DFT results

PET-MAD, harmonic, on a structure that the potential relaxed and DFT didn't predicts that Ba3YInSb4 (space group Pnma) has a MLIP ratio of the top to the bottom of the first phonon gap (1 if gapless) of 1.08, a MLIP zero-point energy E_ZPE of 17.4 meV per atom and a S_vib (298 K, MLIP) of 425.7 J/(mol K).
PET-OMat, harmonic, on a structure that the potential relaxed and DFT didn't predicts that CaPtOF2 (space group Pmm2) has a MLIP ratio of the top to the bottom of the first phonon gap (1 if gapless) of 1.02, a MLIP zero-point energy E_ZPE of 50.0 meV per atom and a S_vib (298 K, MLIP) of 124.0 J/(mol K).
a learned potential, harmonic, on a structure that the potential relaxed and DFT didn't gives CuNb2O6 (space group P21/c) (element: Cu) a MLIP ratio of the top to the bottom of the first phonon gap (1 if gapless) of 1.03, a MLIP zero-point energy E_ZPE of 69.0 meV per atom, a S_vib (298 K, MLIP) of 170.1 J/(mol K) and an average vibrational frequency of Cu from a machine-learning potential of 189 cm-1.
PET-OMat, harmonic, on a structure that the potential relaxed and DFT didn't gives CuAuCrO5 (space group Cmme) a MLIP ratio of the top to the bottom of the first phonon gap (1 if gapless) of 1.03, a MLIP zero-point energy E_ZPE of 67.3 meV per atom and a S_vib (298 K, MLIP) of 169.6 J/(mol K).
a learned potential, harmonic, on a structure that the potential relaxed and DFT didn't gives Hf3Ir (space group I-42m) a MLIP ratio of the top to the bottom of the first phonon gap (1 if gapless) of 1, a MLIP zero-point energy E_ZPE of 19.5 meV per atom and a S_vib (298 K, MLIP) of 175.6 J/(mol K).
PET-MAD, harmonic, on a structure that the potential relaxed and DFT didn't predicts that Ag5PO4 (space group P-1) has a MLIP ratio of the top to the bottom of the first phonon gap (1 if gapless) of 1.25, a MLIP zero-point energy E_ZPE of 53.9 meV per atom and a S_vib (298 K, MLIP) of 318 J/(mol K).
PET-OMat, harmonic, on a structure that the potential relaxed and DFT didn't gives LaCr3 (space group I4/mmm) a MLIP ratio of the top to the bottom of the first phonon gap (1 if gapless) of 1, a MLIP zero-point energy E_ZPE of 36.7 meV per atom and a S_vib (298 K, MLIP) of 130.8 J/(mol K).
PET-MAD, harmonic, on a structure that the potential relaxed and DFT didn't predicts that ZrTi2N4 (space group Cmcm) has a MLIP ratio of the top to the bottom of the first phonon gap (1 if gapless) of 1, a MLIP zero-point energy E_ZPE of 73.5 meV per atom and a S_vib (298 K, MLIP) of 112.7 J/(mol K).